{"formula": "LaNiRhGa2", "sg": "P4/nmm", "xc": "r2SCAN", "energy above hull [meV/atom]": 0.0, "cohesive energy [eV/atom]": 4.69, "states at Fermi level [per eV per atom]": 0.47, "unenhanced Sommerfeld coefficient [mJ/(mol K²)]": 5.55, "density [g/cm³]": 8.14}
{"formula": "non-crystalline O-Li-Ta (20 at.% Li and 20 at.% Ta, balance O)", "xc": "r²SCAN+rVV10", "remark": "a learned potential made the glass", "vibrational entropy at 300 K [k_B per atom]": 2.32, "zero-point energy [meV/atom]": 71.8}
{"formula": "Sc2GeN", "sg": "R-3m", "xc": "r2SCAN", "energy above hull [meV/atom]": 115, "cohesive energy [eV/atom]": 5.60, "states at Fermi level [per eV per atom]": 0.26, "unenhanced Sommerfeld coefficient [mJ/(mol K²)]": 2.44, "density [g/cm³]": 4.78}
{"formula": "Ti8C3ON4", "sg": "R-3m", "xc": "r2SCAN", "energy above hull [meV/atom]": 15, "cohesive energy [eV/atom]": 6.87, "states at Fermi level [per eV per atom]": 0.34, "unenhanced Sommerfeld coefficient [mJ/(mol K²)]": 12.8, "density [g/cm³]": 5.23}
{"formula": "NbVMn2", "sg": "P4/mmm", "xc": "r2SCAN", "energy above hull [meV/atom]": 85, "cohesive energy [eV/atom]": 4.43, "states at Fermi level [per eV per atom]": 0.76, "unenhanced Sommerfeld coefficient [mJ/(mol K²)]": 7.12, "density [g/cm³]": 7.29}
{"formula": "Ru3ZnSi2", "sg": "P4/mmm", "xc": "r2SCAN", "energy above hull [meV/atom]": 2, "cohesive energy [eV/atom]": 5.45, "states at Fermi level [per eV per atom]": 0.66, "unenhanced Sommerfeld coefficient [mJ/(mol K²)]": 9.42, "density [g/cm³]": 9.26}
{"formula": "Ru2Al3", "sg": "I4/mmm", "xc": "r2SCAN", "energy above hull [meV/atom]": 0.0, "cohesive energy [eV/atom]": 5.44, "states at Fermi level [per eV per atom]": 0.23, "unenhanced Sommerfeld coefficient [mJ/(mol K²)]": 2.75, "density [g/cm³]": 6.95}
{"formula": "ordered InP0.8As0.2", "sg": "I-4m2", "xc": "PBEsol", "lowest optical phonon at the zone centre (negative if imaginary) [cm⁻¹]": 47.02, "mean linear thermal expansion coefficient at 300 K [10⁻⁶/K]": 3.842, "mean Grüneisen parameter at 300 K": 0.505, "heat capacity at constant pressure at 300 K [J/(mol K)]": 45.82, "entropy at 298.15 K [J/(mol K)]": 68.82}
{"formula": "La2Pd2Ge3", "sg": "Cmcm", "xc": "r2SCAN", "energy above hull [meV/atom]": 41, "cohesive energy [eV/atom]": 4.87, "states at Fermi level [per eV per atom]": 0.44, "unenhanced Sommerfeld coefficient [mJ/(mol K²)]": 7.21, "density [g/cm³]": 7.93}
{"formula": "K2PtPuO6", "sg": "Fm-3m", "xc": "r2SCAN", "energy above hull [meV/atom]": 67, "cohesive energy [eV/atom]": 4.65, "states at Fermi level [per eV per atom]": 0.23, "unenhanced Sommerfeld coefficient [mJ/(mol K²)]": 5.5, "density [g/cm³]": 7.54, "formation energy with spin-orbit coupling [eV/atom]": -1.917}
{"formula": "Pt2InS3", "sg": "P-3m1", "xc": "r2SCAN", "energy above hull [meV/atom]": 95, "cohesive energy [eV/atom]": 4.30, "states at Fermi level [per eV per atom]": 0.26, "unenhanced Sommerfeld coefficient [mJ/(mol K²)]": 3.66, "density [g/cm³]": 8.53, "formation energy with spin-orbit coupling [eV/atom]": -0.518}
{"formula": "TiRhAs", "sg": "P-62m", "xc": "PBEsol+DMFT", "electronic heat capacity coefficient γ [mJ/(mol K²)]": 3.756}
{"formula": "TiBiS2", "sg": "P-6m2", "xc": "PBEsol+DMFT", "electronic heat capacity coefficient γ [mJ/(mol K²)]": 12.684}
{"formula": "Ag2HgSiSeS3", "sg": "Cm", "xc": "r2SCAN", "isochoric heat capacity (50 K) [J/(mol K)]": 77.6, "isochoric heat capacity (100 K) [J/(mol K)]": 122.4, "isochoric heat capacity (200 K) [J/(mol K)]": 165.6, "isochoric heat capacity (298 K) [J/(mol K)]": 181.6, "isochoric heat capacity (600 K) [J/(mol K)]": 194.4, "isochoric heat capacity (1000 K) [J/(mol K)]": 197.6}
{"formula": "MnAlB", "sg": "Cmmm", "xc": "PBEsol+DMFT", "electronic heat capacity coefficient γ [mJ/(mol K²)]": 6.162}
{"formula": "In2SnS", "sg": "I-42d", "xc": "r²SCAN+rVV10", "vibrational entropy (50 K) [J/(mol K)]": 32.0, "vibrational entropy (100 K) [J/(mol K)]": 70.8, "vibrational entropy (200 K) [J/(mol K)]": 127.6, "vibrational entropy (298 K) [J/(mol K)]": 164.8, "vibrational entropy (600 K) [J/(mol K)]": 232.8, "vibrational entropy (1000 K) [J/(mol K)]": 283.6}